Calculated properties

With r2SCAN meta-GGA, we obtain for Y<sub>3</sub>B [#182] a volumetric mass density of 4.22 g/cm3, an energy above the convex hull of competing phases of 204 meV/atom, a cohesive energy of 4.67 eV/atom and a density of states at the Fermi level of 0.64 per eV per atom.
Calculations on Cr3Si-type V<sub>3</sub>As with r2SCAN meta-GGA yield a volumetric mass density of 7.26 g/cm3, an energy above the convex hull of competing phases of -96 meV/atom, a cohesive energy of 4.75 eV/atom and a density of states at the Fermi level of 0.40 per eV per atom.